DFT results

Compound	Space group	Functional	Unit-cell volume [Å³]	Number of formula units Z	Volume per atom [Å³]
PbCd3Se2S2	C2	DFT (r2SCAN)	462.1	2	28.88